First-principles data

Task: estimate the DFT-r2SCAN result for MnPt$_4$Al$_3$ (R$\bar{3}$m, #166).
Answer: magnitude of the spin contribution to the manganese magnetic moment in the presence of SOC 4.09 Bohr magnetons and total spin moment M$_{spin}$ with spin–orbit coupling (SOC) 4.42 μB per formula unit

Q: What does DFT-r2SCAN give for Y4PS2 (C2/m)?
A: The closest Y–P contact distance is 2.72 Å and the closest Y–S contact distance is 2.73 Å.

Q: What does r2SCAN + spin-orbit coupling give for electrons in the conduction band of K$_2$NaGaAs$_2$ (Ibam, #72)?
A: The maximum power factor divided by relaxation time at 300 K with a Seebeck coefficient magnitude of at least 100 μV/K is 18 ×10¹⁰ W/(m K² s).

Task: estimate the r2SCAN + spin-orbit coupling result for valence-band holes in RuGa$_2$ (Fddd, #70) (remark: The undoped crystal's own electrons and holes change the coefficient by 10 μV/K or more up to 10¹⁹ per cm³ at 600 K and up to 10¹⁹ at 900 K, and the second set's often at heavier doping and lower temperature too. Those values hang on the gap, and on giving electrons and holes the same relaxation time. HSE06 gives these bands a gap of 0.59 eV).
Answer: (PF/τ)_max (300 K) 3.5 ×10¹⁰ W/(m K² s), (PF/τ)_max (600 K) 16 ×10¹⁰ W/(m K² s) and (PF/τ)_max (900 K) 47 ×10¹⁰ W/(m K² s)

Task: estimate the DFT-r2SCAN result for YCuSc$_4$S$_8$ (R3m, #160).
Answer: basal-plane hole effective mass 2.4 m₀ and hole effective mass along the c axis 5.2 m₀

Q: What does DFT-r2SCAN give for platinum monosilicide (PtSi) (Cmcm, #63)?
A: The λ$_{dip}$ (reflectance) is 620 nm and the reflectivity at the bottom of the spectral dip is 44 %.

Task: estimate the r2SCAN+U result for Cr$_2$SiO$_6$ (Pnnm, #58).
Answer: theoretical band gap 0.00 eV

Task: estimate the r2SCAN+rVV10 result for the Ni(111)/CaO(001) interface (remark: this method failed a lab check: a work of adhesion's change between two substrates).
Answer: interface separation energy 0.99 J/m2, work of adhesion (lesser of the work of separation and twice the metal surface energy) 0.99 J/m2 and equilibrium wetting angle θ$_{eq}$ 127 degrees
As measured, Ni on CaO has a work of adhesion of 0.697 J/m² (liquid metal, sessile drop).

Q: What does DFT-r2SCAN give for K$_2$TaNbO$_6$ (Imm2, #44)?
A: The cell parameter a is 5.675 Å, the lattice constant b is 7.960 Å, the c is 5.687 Å, the ρ is 5.793 g/cm³, the average nearest-neighbour interatomic distance is 2.095 Å and the shortest O–X distance (X in the first shell) is 1.907 Å.

Task: estimate the r2SCAN+rVV10 result for ZrPoO (P4/nmm, #129).
Answer: ΔH$_f$ -2.25 eV atom⁻¹

Task: estimate the mBEEF result for AlInSiS (Cc, #9).
Answer: ΔH$_f$ -0.34 eV atom⁻¹

Q: What does r2SCAN+D3(BJ) give for In2Ga4SeS5 (Cm)?
A: The shortest In–X distance (X in the first shell) is 2.494 Å and the longest In–neighbour distance in the first coordination sphere is 2.605 Å.

Task: estimate the DFT-HSE06 result for Rb$_2$NbCl$_3$F (Immm, #71).
Answer: lowest zone-center optical phonon frequency (negative if imaginary) 18.06 cm^-1

Task: estimate the DFT-r2SCAN result for Sc8Ni2Ag (C2/m).
Answer: incompressibility 68 GPa

Q: What does r2SCAN, of the electrons alone, at long wavelengths give for RbNa$_2$Sc(PO$_4$)$_2$ (P$\bar{3}$m1, #164)?
A: The birefringence is 0.021 and the refraction index is 1.667.

Q: What does DFT-r2SCAN give for GdSn2 (Cmcm)?
A: The largest on-site spin moment (sphere-integrated) is 7.18 Bohr magnetons.